DFT results

At the WC level, AgPd (I4_1/amd, tetragonal) (remark: doubtful) shows a ⟨vF⟩ of 5.014 10⁵ m/s.

According to rSCAN, RhPt (P4/mmm, tetragonal) (remark: doubtful) has a ⟨vF⟩ of 3.949 10⁵ m/s.

At the r2SCAN level, TiPd (P4/nmm, tetragonal) (remark: doubtful) shows a ⟨vF⟩ of 2.335 10⁵ m/s.